First-principles data

RbTbSe2 in R-3m, #166, at 600 K by r²SCAN+rVV10 → lattice thermal conductivity κL 1.6 W/mK, lattice thermal conductivity κl in the absence of isotopic disorder 1.6 W/mK, lattice thermal conductivity at a grain size of 100 nm 1.4 W/mK, lattice contribution to the thermal diffusivity 1.2 mm²/s, volumetric specific heat at constant volume 1.36 MJ/(m³ K), heat-capacity-weighted anharmonic linewidth-to-frequency ratio in percent 2.9
CuSeO4 in P2_1/m, #11, at 600 K by DFT-r2SCAN → lattice thermal conductivity κL 1.8 W/mK, lattice thermal conductivity κl in the absence of isotopic disorder 1.8 W/mK, lattice thermal conductivity at a grain size of 100 nm 1.6 W/mK, lattice contribution to the thermal diffusivity 0.57 mm²/s, volumetric specific heat at constant volume 3.09 MJ/(m³ K), heat-capacity-weighted anharmonic linewidth-to-frequency ratio in percent 6.3